Within DFT (r2SCAN), Ca2MgIrO6 [P21/c] is found to have a maximum spin moment within an atomic sphere of 1.13 μB and an altermagnetic stabilisation energy, min E_other − min EAM of -0.3 meV per magnetic atom.